First-principles data

LiMgTi2TaC2O3 (R3m)
functional: isotropic Eliashberg theory in r²SCAN
r2SCAN superconducting transition temperature from isotropic Eliashberg theory: 0.7 K